DFT-r2SCAN predicts that TaNb6In in Pm-3 has a Ta 5d partial density of states at the Fermi level per eV per Ta atom of 0.62, a Nb 4d partial density of states at the Fermi level per eV per Nb atom of 0.75, an In 5s partial density of states at the Fermi level per eV per In atom of 0.014 and an In 5p partial density of states at the Fermi level per eV per In atom of 0.12.
DFT-r2SCAN predicts that Sr2Zn3InSn4 in No. 115 has a 3d-projected electron count per Zn site in the occupied bands of 10, a mean energy of the filled zinc 3d states measured from the Fermi level of -7.89 eV, a 5s-projected electron count per In site in the occupied bands of 1.2, a mean energy of the filled indium 5s states measured from the Fermi level of -6.38 eV, a 5p-projected electron count per In site in the occupied bands of 2.3 and a mean energy of the filled indium 5p states measured from the Fermi level of -4.24 eV.
DFT-r2SCAN predicts that Ce2Ni2Sn in No. 71 has a calculated density of 8.12 g cm⁻³.
DFT-HSE06 gives In3AuSb4 in No. 121 an enthalpy of formation of -0.05 eV/atom.
r2SCAN with HSE06 band edges gives a gallium vacancy (V(Ga)) in Ga4TiO8 in No. 12 (on the 4i (0.46, 0, 0.29) site) a ZPL of the conduction-band-to-defect transition (initial charge state -2) of 2.75 eV, a dFC (electron capture, initial charge state -2) of 1.27 eV, an average phonon energy ⟨ħω⟩ for electron trapping at a defect of charge -2 of 56 meV, a Huang–Rhys factor (lower bound) for electron capture in the -2 charge state of 22.5, a classical ΔEb for nonradiative electron capture at charge -2 of 0.43 eV and a free-to-bound emission peak (radiative electron capture, initial q = -2) of 1.48 eV.
r2SCAN+U+rVV10 predicts that Cs2VBr5 in No. 107 has a local magnetic moment on V of 1.77 μ_B.
DFT-r2SCAN predicts that LiMnHfS4 in No. 74 has a V/N of 20.1 Å^3/atom.
DFT-r2SCAN gives La2Zr2O7 in Fd-3m an electron polaron level below the CBM of 2.26 eV, an electron self-trapping energy of 0.87 eV and a depth of the small electron polaron state localised on zirconium of 2.26 eV.
DFT-r2SCAN predicts that Mn2Co2Al7 in No. 12 has a d ln M/d ln V of 1.45 and an inverse volume compressibility of 121 GPa.
r2SCAN+rVV10 predicts that P4/nmm PrSF(001) on R-3m RbHoS2(10-11) has an ideal work of separation (W_sep) of 0.359 J/m2, a shortest interatomic distance across the interface of 2.89 Å and an interface dipole potential of 2.02 eV.
DFT-PBEsol gives ordered Mg0.25Hg0.75S in No. 115 a lowest zone-center optical phonon frequency (negative if imaginary) of 23.12 cm⁻¹.
DFT-r2SCAN gives the (100) surface of NiCoCr4S8 in F-43m (ending in Ni over Cr2S4, from the bulk band edges) a surface ionization potential of 5.56 eV.